KNaPb$_{2}$Br$_{6}$ [R3, no. 146]
functional: r2SCAN+rVV10
electric field gradient V$_{zz}$ at K: 0.84 ×10²¹ V/m²
electric field gradient asymmetry η at the potassium nucleus: 0.00
magnitude of the K quadrupole coupling constant: 1.22 MHz
frequency of the uppermost K NQR line: 0.611 MHz
electric field gradient V$_{zz}$ at Na: 0.111 ×10²¹ V/m²
electric field gradient asymmetry η at the sodium nucleus: 0.00